Q: What does r2SCAN shifted to the HSE06 gap give for AgCr₂O₈Sc in I4̄m2?
A: The refractive index at long wavelengths is 2.48, the electronic permittivity is 6.13, the refractive index at 589 nm is 2.82, the birefringence at long wavelengths is 0.098, the birefringence at 589 nm is 0.074 and the onset of direct absorption at 1 per μm is 2.20 eV.

Q: What does r2SCAN+rVV10 give for Pnna BiNbO₄(010) on a P4̄m2 Si₃Ge(112) [diamond structure (110)] substrate?
A: The work of separation is 1.61 J/m², the shortest distance across is 1.64 Å and the interface dipole is -2.84 eV.

Q: What does r2SCAN with HSE06 band edges give for Hg vacancy in HgCd2O3 in R-3m (in equilibrium with the phases into which the crystal would decompose) (remark: further charges may be stable)?
A: The formation energy with Fermi level in mid gap is 1.64 eV.

Q: What does HSE06 + spin-orbit coupling give for electrons as charge carriers in As₂O₁₁Te₃ in P1̄?
A: The Seebeck coefficient at 900 K (doping 1e+18 per cm³) is -678 μV/K, the Seebeck coefficient at 900 K (doping 1e+19 per cm³) is -480 μV/K, the Seebeck coefficient at 900 K (doping 1e+20 per cm³) is -284 μV/K and the Seebeck coefficient at 900 K (doping 1e+21 per cm³) is -118 μV/K.

Q: What does r2SCAN+rVV10 give for PbICl in Pnma?
A: The elastic constant (C44) is 25.5 GPa, the elastic constant (C55) is 11.9 GPa and the elastic constant (C66) is 19.5 GPa.

Task: estimate the DFT-r2SCAN result for Ba₃Ca in C2/m.
Answer: lattice constant a 8.787 Å, lattice constant b 8.793 Å and lattice constant c 13.26 Å

Q: What does DFT-r2SCAN give for Au₄BiSr₂Zn₃ in P4̄m2?
A: The states at the Fermi level is 0.40 per eV per atom.

Q: What does DFT-r2SCAN give for BBaLiO₃ in P2₁/c?
A: The electronic permittivity is 3.04, the ionic permittivity is 7.69, the refractive index is 1.74, the birefringence is 0.085, the reflectance below the gap is 0.073 and the electronic polarisability is 7.30 Å³ per formula unit.

Q: What does r2SCAN+rVV10 give for a (120)-oriented CdGa₂S₂Se₂ surface in C2?
A: The surface semilocal ionisation energy is 6.55 eV and the surface semilocal electron affinity is 4.22 eV.

Q: What does r2SCAN+U give for CeCl₆Rb₂Tl in P2₁/c?
A: The sizes of spin moments (with spin-orbit coupling, Ce) is 0.98 μB and the net spin moment (with spin-orbit coupling) is 0.99 μB per formula unit.

Q: What does DFT-HSE06 give for Co₂FeSi in Fm3̄m?
A: The theoretical band gap is 0.0 eV.

Task: estimate the r2SCAN+rVV10 result for C₅H₇N₃O₂ in P1̄.
Answer: mean electron mass 3.20 electron masses

Task: estimate the DFT-r2SCAN result for Al₃Ca₂Ni in R3̄m.
Answer: states at the Fermi level per eV per atom of its element (Ca 3d) 0.41, states at the Fermi level per eV per atom of its element (Ni 3d) 0.59 and states at the Fermi level per eV per atom of its element (Al 3p) 0.39

Q: What does DFT-r2SCAN give for GaMn₅Ti₆ in Immm?
A: The energy of formation is -0.2 eV per atom.

Q: What does r2SCAN+rVV10 give for AcF₂I in P3̄m1?
A: The theoretical layer band gap is 4.98 eV, the theoretical layer least direct gap is 5.01 eV and the theoretical layer band gap with spin-orbit coupling is 4.66 eV.

Q: What does r2SCAN+rVV10 give for Ag₃Ba₂S₆U in C2/m?
A: The volume is 24 Å³ per atom.

Task: estimate the rVV10 result for Si₂Te in Cmcm (remark: without LO-TO splitting).
Answer: top optical phonon 469 cm⁻¹

Q: What does r2SCAN+rVV10 give for Pnnm InS(010) on P-3m1 BaMg2As2(0001)?
A: The work of separation is 0.96 J/m², the shortest distance across is 2.45 Å and the interface dipole is 1.91 eV.

Task: estimate the r2SCAN+SOC result for Cu₅Sn in P2/m.
Answer: volume 13 Å³ per atom

Task: estimate the r2SCAN+D3(BJ)-ATM result for Ac₂H₄S₂Sr in I4/mmm.
Answer: energy of formation -1.5 eV per atom

Q: What does DFT-HSE06 give for C on B's site next to interstitial H in BN in F-43m (remark: shallow levels aren't counted)?
A: The highest stable charge is 2 e and the lowest stable charge is -2 e.

Q: What does DFT-r2SCAN give for YbAgS2 in I41/amd?
A: The band centre from the Fermi level (filled shells, S 3p) is -2.83 eV.

Q: What does r2SCAN+rVV10 give for MnNiTe₂ in P2₁/c?
A: The layer thickness between outermost nuclei is 4.39 Å, the layer spacing in the crystal is 7.16 Å and the shortest contact between layers is 3.92 Å.

Task: estimate the DFT-r2SCAN result for Ba₂FGdO₃ in P4/nmm.
Answer: largest atomic moment 6.81 μB, magnetisation 0.00 T and lead of parallel spins over the best other order -1 meV per magnetic atom

Task: estimate the SevenNet-0 (machine-learned potential) result for AlCuGa₂Ir₂Ti₃ in Amm2.
Answer: energy of formation -0.7 eV per atom

Q: What does r2SCAN+D3(BJ) give for 2H-tin(IV) sulfide?
A: The hole mass (harmonic mean over directions) is 1.094 m_e.

Q: What does DFT-r2SCAN give for B₆HfSc₂ in P6/mmm?
A: The unscreened plasma energy of free electrons is 5.11 eV, the least unscreened plasma energy over polarisations is 4.55 eV, the lowest plasmon is 1.55 eV, the width of clear window above plasmon is 0.00 eV, the sunlight absorbed by an opaque piece is 47 % and the daylight through a 10 nm film is 38 %.

Q: What does r2SCAN+rVV10, against HSE06's band edges give for Sᵢ in InSiTe₃ in P3̄1m?
A: The defect's donor level, below the conduction-band bottom is 0.49 eV and the defect's deepest level, from the nearer band edge is 0.47 eV.

Q: What does r2SCAN+rVV10 give for Au₃LaSi₂ in C2/m?
A: The net moment is 0.0 μB per atom.

Task: estimate the DFT-r2SCAN result for S₆Sc₅ in C2/m.
Answer: states at the Fermi level 0.43 per eV per atom

Q: What does r2SCAN+rVV10 with HSE06 band edges give for P3̄m1 Ag₂BaS₂(0001) deposited on P6₃/mmc WSe₂(0001)?
A: The valence offset (film less substrate) is -0.0908 eV and the conduction offset (film less substrate) is 0.480 eV.

Q: What does DFT-r2SCAN give for LiRuSn₄ in I4/mcm?
A: The superconducting gap is 0.094 meV, the London penetration depth is 64 nm, the coherence length is 850 nm, the Sommerfeld coefficient with phonon enhancement is 7.3 mJ/(K² mol of formula units), the states of both spins at Fermi level is 0.36 per eV per atom and the plasma energy is 3.7 eV.